DFT results

## SrBe15O16 (space group P3)
DFT (r2SCAN) results
magnetic moment per formula unit: 0.00 μB

## Ta$_2$Bi$_4$O$_{11}$ (space group P$\bar{1}$)
hybrid DFT (HSE06) results
magnetic moment per formula unit: 0.00 μB

## RuCdIn2 (space group P42/mnm)
r2SCAN+rVV10 results
magnetic moment per formula unit: 0.59 μB

## BiS$_2$ (space group Cmc2$_1$)
r2SCAN+rVV10 results
magnetic moment per formula unit: 0.00 μB

## Li4SbNi3O8 (space group R-3m)
PBE+U results
remark: another spin order may be lower
magnetic moment per formula unit: 4.99 μB

## PbMn2Br6 (space group C2/m)
rVV10 results
remark: other calculations of this phase find no net moment
magnetic moment per formula unit: 10.00 μB

## rock salt CaSe (space group Fm$\bar{3}$m)
DFT (r2SCAN) results
magnetic moment per formula unit: 0.00 μB

## Pd$_2$Ni$_7$ (space group P$\bar{6}$2m)
BLYP results
remark: another spin order may be lower
magnetic moment per formula unit: 5.31 μB

## V$_2$H (space group P4/nmm)
DFT-PBE results
magnetic moment per formula unit: 0.00 μB

## CdCu$_{15}$LaSr$_{39}$O$_{64}$ (space group P1)
r2SCAN+U results
magnetic moment per formula unit: 0.00 μB

## Sc$_2$S (space group P4/nmm)
DFT (r2SCAN) results
magnetic moment per formula unit: 0.37 μB

## CuCl$_4$ (space group P$\bar{1}$)
r2SCAN+rVV10 results
magnetic moment per formula unit: 0.00 μB